DFT results

YSI (#59)
functional: the study of doping limits (r²SCAN+rVV10, against HSE06's band edges)
n-type Fermi-level limit below EC: -0.33 eV
p-type doping limit relative to the valence band maximum: 0.25 eV

Cd4ZnSe5 (#160)
functional: the study of doping limits (r²SCAN+rVV10, against HSE06's band edges)
n-type Fermi-level limit below EC: -0.62 eV
p-type doping limit relative to the valence band maximum: -0.25 eV

Ag2ZnGeSe2S2 (#5)
functional: the study of doping limits (r²SCAN+rVV10, against HSE06's band edges)
n-type Fermi-level limit below EC: 0.434 eV
p-type doping limit relative to the valence band maximum: 0.00 eV

CaMgP2Se6 (#146)
functional: the study of doping limits (r²SCAN+rVV10, against HSE06's band edges)
n-type Fermi-level limit below EC: 0.87 eV
p-type doping limit relative to the valence band maximum: 0.38 eV

BaAg2SiS4 (#121)
functional: the study of doping limits (r²SCAN, against HSE06's band edges)
n-type Fermi-level limit below EC: 1.28 eV

Hg5Cd11P32 (#1)
functional: the study of doping limits (r²SCAN+rVV10, against HSE06's band edges)
n-type Fermi-level limit below EC: 0.31 eV
p-type doping limit relative to the valence band maximum: -0.10 eV

perovskite KZnF3
functional: the study of doping limits (r²SCAN, against HSE06's band edges)
n-type Fermi-level limit below EC: 0.84 eV
p-type doping limit relative to the valence band maximum: -0.87 eV

SbSe2 (#12)
functional: the study of doping limits (r²SCAN+rVV10, against HSE06's band edges)
n-type Fermi-level limit below EC: 0.51 eV
p-type doping limit relative to the valence band maximum: -0.38 eV

AgMg2GaTe4 (I-42m)
functional: the study of doping limits (r²SCAN, against HSE06's band edges)
n-type Fermi-level limit below EC: 0.702 eV
p-type doping limit relative to the valence band maximum: 0.45 eV